[DFT-PBEsol] La2Y [P6_3/mmc]: unit cell volume = 197.2 Å³, number of atoms in the cell = 6
[PET-OMat-S (machine-learned potential)] Mn3Co4Ge [Cmmm]: unit cell volume (Z = 2) = 187.0 Å³
[BEEF-vdW] vacancy-ordered double perovskite Cs2SnBr6 [Fm-3m]: cell volume V (36 atoms) = 1466 Å³
[DFT-r2SCAN] Ti2Zn3Sn [P63/mmc]: unit-cell volume (12 atoms) = 195.5 Å³, volume per atom = 16.29 Å³
[DFT-r2SCAN] SnGe2Si2C [P1]: unit cell volume = 229.8 Å³, number of atoms in the cell = 12
[DFT-r2SCAN] NbRuPd [Cmcm]: cell volume = 184.6 Å³, number of formula units Z = 4
[r2SCAN+U] HoFeO3 (holmium orthoferrite) [Pnma]: volume of the unit cell = 223.0 Å³, number of atoms in the cell = 20
[DFT-PBEsol] TaNiAl [Imma]: unit cell volume (12 atoms) = 164.1 Å³
[r2SCAN+rVV10] C6H4Au2Cl6N2S2 [C2/c]: unit cell volume (88 atoms) = 1564 Å³, volume per atom = 17.77 Å³
[SOGGA] ordered CdS0.75Se0.25 [Pmm2]: unit cell volume (8 atoms) = 202.8 Å³
[rigid-ion Morse (force field)] TiSiO4 [Pmc21]: unit-cell volume (12 atoms) = 228.4 Å³
[SevenNet-l3i5 (machine-learned potential)] RbAg2AuS2 [C2/m]: volume of the conventional unit cell (12 atoms) = 389.5 Å³
[r2SCAN+U] MnGa3O6 [C2/c]: unit cell volume (80 atoms) = 847.2 Å³
[HSE12s] SrTiP2O8 [C2/m]: unit cell volume = 309.4 Å³, number of atoms in the cell = 24, volume per atom = 12.89 Å³
[DFT-r2SCAN] Ti5NbN6 [C2/m]: volume of the conventional unit cell = 232.8 Å³, number of atoms in the cell = 24
[PET-MAD-S 1.6 (machine-learned potential)] W2NbMoGe2Si6 [Pm]: conventional cell volume = 168.0 Å³, number of atoms in the cell = 12
[DFT-HSE06] MgCd2BeS4 [I-4]: cell volume (16 atoms) = 342.7 Å³, volume per atom = 21.42 Å³
[DFT-r2SCAN] La4NiPt3Sn2 [Cm]: unit cell volume (20 atoms) = 493.6 Å³
[GFN1-xTB (tight binding)] NbPtS4 [P2/m] (remark: doubtful: it relaxed to a cell whose proportions differ from the given one's by over 8%): unit cell volume (6 atoms) = 97.75 Å³
[DFT-r2SCAN] Pt2O3F2 [C2/m]: unit cell volume (28 atoms) = 324.0 Å³, volume per atom = 11.57 Å³
[DFT-HSE06] TiVO4 [C222_1]: cell volume (Z = 4) = 267.1 Å³, volume per atom = 11.13 Å³
[RPBE] AlSb (aluminum antimonide) [F-43m]: unit cell volume = 247.9 Å³, number of atoms in the cell = 8
[HSE12s] MgPtGa3 [I4mm]: unit cell volume (10 atoms) = 178.5 Å³, volume per atom = 17.85 Å³
[PBE+D3(BJ)] InTe (indium monotelluride) [P-6m2]: volume of the conventional unit cell = 278.1 Å³, number of atoms in the cell = 8